Calculated properties

Within r²SCAN, Sr2Pb2Cu2RuO8Cl [P4/mmm] is found to have an E<sub>hull</sub> of 20 meV per atom, a cohesive energy per atom of 4.60 eV/atom, a density of states at the Fermi level of 0.016 per eV per atom, a band value of the electronic specific heat coefficient of 0.6 mJ/(mol K²), a density of 7.08 g/cm^3 and a formation energy with SOC of -1.606 eV/atom.

Sc<sub>2</sub>FeB<sub>6</sub> [Pbam] was studied in r²SCAN, where its E<sub>hull</sub> equals 0.0 meV per atom, its cohesive energy per atom equals 6.30 eV/atom, its density of states at the Fermi level equals 0.17 per eV per atom, its band value of the electronic specific heat coefficient equals 3.60 mJ/(mol K²) and its density equals 4.32 g/cm^3.

Mn<sub>3</sub>Co<sub>4</sub>Sb [I4/mmm] was studied in r²SCAN, where its E<sub>hull</sub> equals 18 meV per atom, its cohesive energy per atom equals 4.05 eV/atom, its density of states at the Fermi level equals 0.40 per eV per atom, its band value of the electronic specific heat coefficient equals 7.60 mJ/(mol K²), its density equals 8.75 g/cm^3 and its formation energy with SOC equals -0.157 eV/atom.

Within r²SCAN+rVV10, FeNbS<sub>5</sub> [P2<sub>1</sub>/m] is found to have an E<sub>hull</sub> of 84 meV per atom, a cohesive energy per atom of 4.59 eV/atom, a density of states at the Fermi level of 0.21 per eV per atom, a band value of the electronic specific heat coefficient of 3.43 mJ/(mol K²) and a density of 3.85 g/cm^3.

CaIn [Cmmm] was studied in r²SCAN, where its E<sub>hull</sub> equals 0.0 meV per atom, its cohesive energy per atom equals 2.82 eV/atom, its density of states at the Fermi level equals 0.39 per eV per atom, its band value of the electronic specific heat coefficient equals 1.86 mJ/(mol K²) and its density equals 4.56 g/cm^3.

Within r²SCAN, NbVGa<sub>2</sub> [P4/mmm] is found to have an E<sub>hull</sub> of 73 meV per atom, a cohesive energy per atom of 4.49 eV/atom, a density of states at the Fermi level of 0.42 per eV per atom, a band value of the electronic specific heat coefficient of 3.96 mJ/(mol K²) and a density of 7.73 g/cm^3.

Within r²SCAN, Sc<sub>2</sub>PdIn [P4/mmm] is found to have an E<sub>hull</sub> of 87 meV per atom, a cohesive energy per atom of 4.31 eV/atom, a density of states at the Fermi level of 0.57 per eV per atom, a band value of the electronic specific heat coefficient of 5.40 mJ/(mol K²) and a density of 6.42 g/cm^3.

Nb<sub>5</sub>Mo<sub>4</sub>Zn [P4/mmm] was studied in r²SCAN, where its E<sub>hull</sub> equals 35 meV per atom, its cohesive energy per atom equals 5.72 eV/atom, its density of states at the Fermi level equals 0.53 per eV per atom, its band value of the electronic specific heat coefficient equals 12.5 mJ/(mol K²) and its density equals 9.16 g/cm^3.

Within r²SCAN, Hf<sub>4</sub>CN<sub>3</sub> [Pm-3m] is found to have an E<sub>hull</sub> of 13 meV per atom, a cohesive energy per atom of 7.66 eV/atom, a density of states at the Fermi level of 0.26 per eV per atom, a band value of the electronic specific heat coefficient of 4.88 mJ/(mol K²), a density of 13.5 g/cm^3 and a formation energy with SOC of -1.726 eV/atom.

Within r²SCAN, Y2Pt3GaSi4 [P-4m2] is found to have an E<sub>hull</sub> of 0.0 meV per atom, a cohesive energy per atom of 5.70 eV/atom, a density of states at the Fermi level of 0.30 per eV per atom, a band value of the electronic specific heat coefficient of 7.1 mJ/(mol K²), a density of 9.11 g/cm^3 and a formation energy with SOC of -1.017 eV/atom.

ScHfAs<sub>2</sub> [R-3m] was studied in r²SCAN, where its E<sub>hull</sub> equals 11 meV per atom, its cohesive energy per atom equals 5.41 eV/atom, its density of states at the Fermi level equals 0.39 per eV per atom, its band value of the electronic specific heat coefficient equals 3.68 mJ/(mol K²), its density equals 7.75 g/cm^3 and its formation energy with SOC equals -1.372 eV/atom.

ScRuPdAl [P4mm] was studied in r²SCAN, where its E<sub>hull</sub> equals 45 meV per atom, its cohesive energy per atom equals 5.36 eV/atom, its density of states at the Fermi level equals 0.27 per eV per atom, its band value of the electronic specific heat coefficient equals 2.56 mJ/(mol K²) and its density equals 7.56 g/cm^3.

rock-salt MnN [Fm-3m] was studied in r²SCAN, where its E<sub>hull</sub> equals 0.0 meV per atom, its cohesive energy per atom equals 4.60 eV/atom, its density of states at the Fermi level equals 0.30 per eV per atom, its band value of the electronic specific heat coefficient equals 1.44 mJ/(mol K²) and its density equals 6.23 g/cm^3.

Within r²SCAN, Mg6GaAl [P4/mmm] is found to have an E<sub>hull</sub> of 31 meV per atom, a cohesive energy per atom of 2.12 eV/atom, a density of states at the Fermi level of 0.37 per eV per atom, a band value of the electronic specific heat coefficient of 7.04 mJ/(mol K²) and a density of 2.47 g/cm^3.

ZrV2Te6 [C2/m] was studied in r²SCAN+rVV10, where its E<sub>hull</sub> equals 90 meV per atom, its cohesive energy per atom equals 4.06 eV/atom, its density of states at the Fermi level equals 0.51 per eV per atom, its band value of the electronic specific heat coefficient equals 10.80 mJ/(mol K²), its density equals 6.42 g/cm^3 and its formation energy with SOC equals -0.627 eV/atom.

Within r²SCAN, VPd<sub>5</sub>Au<sub>2</sub> [I4/mmm] is found to have an E<sub>hull</sub> of 0.0 meV per atom, a cohesive energy per atom of 4.20 eV/atom, a density of states at the Fermi level of 0.54 per eV per atom, a band value of the electronic specific heat coefficient of 10.16 mJ/(mol K²), a density of 13.19 g/cm^3 and a formation energy with SOC of -0.204 eV/atom.

Ca<sub>2</sub>MnIr<sub>3</sub>Ga<sub>4</sub> [P-4m2] was studied in r²SCAN, where its E<sub>hull</sub> equals 59 meV per atom, its cohesive energy per atom equals 4.60 eV/atom, its density of states at the Fermi level equals 0.46 per eV per atom, its band value of the electronic specific heat coefficient equals 10.9 mJ/(mol K²), its density equals 9.04 g/cm^3 and its formation energy with SOC equals -0.576 eV/atom.

BaSr3Zn [C2/m] was studied in r²SCAN, where its E<sub>hull</sub> equals 46 meV per atom, its cohesive energy per atom equals 1.82 eV/atom, its density of states at the Fermi level equals 0.72 per eV per atom, its band value of the electronic specific heat coefficient equals 8.50 mJ/(mol K²) and its density equals 3.10 g/cm^3.

Within r²SCAN, Mg<sub>4</sub>HfIn<sub>5</sub> [P4/mmm] is found to have an E<sub>hull</sub> of 32 meV per atom, a cohesive energy per atom of 2.66 eV/atom, a density of states at the Fermi level of 0.43 per eV per atom, a band value of the electronic specific heat coefficient of 10.2 mJ/(mol K²), a density of 6.33 g/cm^3 and a formation energy with SOC of -0.144 eV/atom.

Ir2AgGa2 [P4/mbm] was studied in r²SCAN, where its E<sub>hull</sub> equals 82 meV per atom, its cohesive energy per atom equals 4.83 eV/atom, its density of states at the Fermi level equals 0.39 per eV per atom, its band value of the electronic specific heat coefficient equals 4.60 mJ/(mol K²), its density equals 13.76 g/cm^3 and its formation energy with SOC equals -0.253 eV/atom.

Within r²SCAN, ZrIrP [P2<sub>1</sub>/m] is found to have an E<sub>hull</sub> of 20 meV per atom, a cohesive energy per atom of 6.64 eV/atom, a density of states at the Fermi level of 0.28 per eV per atom, a band value of the electronic specific heat coefficient of 1.98 mJ/(mol K²), a density of 11.27 g/cm^3 and a formation energy with SOC of -1.226 eV/atom.

Within r²SCAN, Nb3Pd2Cu [P4/mmm] is found to have an E<sub>hull</sub> of 62 meV per atom, a cohesive energy per atom of 5.41 eV/atom, a density of states at the Fermi level of 0.66 per eV per atom, a band value of the electronic specific heat coefficient of 9.30 mJ/(mol K²) and a density of 9.82 g/cm^3.

Within r²SCAN, La2Pt4AuAs3 [P-4m2] is found to have an E<sub>hull</sub> of 123 meV per atom, a cohesive energy per atom of 5.17 eV/atom, a density of states at the Fermi level of 0.50 per eV per atom, a band value of the electronic specific heat coefficient of 11.7 mJ/(mol K²), a density of 12.19 g/cm^3 and a formation energy with SOC of -0.890 eV/atom.

CaPdPtAl<sub>2</sub> [P4/nmm] was studied in r²SCAN, where its E<sub>hull</sub> equals 2 meV per atom, its cohesive energy per atom equals 4.80 eV/atom, its density of states at the Fermi level equals 0.45 per eV per atom, its band value of the electronic specific heat coefficient equals 5.35 mJ/(mol K²), its density equals 7.01 g/cm^3 and its formation energy with SOC equals -0.980 eV/atom.

Within r²SCAN, MnRh [Pm-3m] is found to have an E<sub>hull</sub> of 0.0 meV per atom, a cohesive energy per atom of 4.75 eV/atom, a density of states at the Fermi level of 0.81 per eV per atom, a band value of the electronic specific heat coefficient of 3.82 mJ/(mol K²) and a density of 9.38 g/cm^3.

WAlGe [I4mm] was studied in r²SCAN, where its E<sub>hull</sub> equals 84 meV per atom, its cohesive energy per atom equals 5.16 eV/atom, its density of states at the Fermi level equals 0.45 per eV per atom, its band value of the electronic specific heat coefficient equals 3.18 mJ/(mol K²), its density equals 10.47 g/cm^3 and its formation energy with SOC equals 0.001 eV/atom.

Within r²SCAN, VNiPt<sub>3</sub> [C2/c] is found to have an E<sub>hull</sub> of 47 meV per atom, a cohesive energy per atom of 5.67 eV/atom, a density of states at the Fermi level of 1.04 per eV per atom, a band value of the electronic specific heat coefficient of 12.30 mJ/(mol K²), a density of 16.52 g/cm^3 and a formation energy with SOC of -0.384 eV/atom.

Within r²SCAN, UNi<sub>2</sub>Ge<sub>2</sub> [I4/mmm] is found to have an E<sub>hull</sub> of 13 meV per atom, a cohesive energy per atom of 5.03 eV/atom, a density of states at the Fermi level of 0.54 per eV per atom, a band value of the electronic specific heat coefficient of 6.40 mJ/(mol K²), a density of 10.3 g/cm^3 and a formation energy with SOC of -0.523 eV/atom. Experimentally, UNi2Ge2 (I4/mmm) has a Sommerfeld coefficient of 39.5 mJ/(mol K²) (ThCr2Si2 type).

Hf2CoZn [P4/mmm] was studied in r²SCAN, where its E<sub>hull</sub> equals 56 meV per atom, its cohesive energy per atom equals 5.00 eV/atom, its density of states at the Fermi level equals 0.76 per eV per atom, its band value of the electronic specific heat coefficient equals 7.16 mJ/(mol K²), its density equals 11.86 g/cm^3 and its formation energy with SOC equals -0.277 eV/atom.

Within r²SCAN, TiCrAl [Amm2] is found to have an E<sub>hull</sub> of 136 meV per atom, a cohesive energy per atom of 4.08 eV/atom, a density of states at the Fermi level of 0.63 per eV per atom, a band value of the electronic specific heat coefficient of 4.44 mJ/(mol K²) and a density of 4.50 g/cm^3.

Within r²SCAN, NbPt<sub>2</sub> [Immm] is found to have an E<sub>hull</sub> of 0.0 meV per atom, a cohesive energy per atom of 6.70 eV/atom, a density of states at the Fermi level of 0.53 per eV per atom, a band value of the electronic specific heat coefficient of 3.78 mJ/(mol K²), a density of 16.9 g/cm^3 and a formation energy with SOC of -0.749 eV/atom.

Within r²SCAN, TiCrPd<sub>14</sub> [P4/mmm] is found to have an E<sub>hull</sub> of 17 meV per atom, a cohesive energy per atom of 4.32 eV/atom, a density of states at the Fermi level of 1.12 per eV per atom, a band value of the electronic specific heat coefficient of 42.2 mJ/(mol K²) and a density of 11.12 g/cm^3.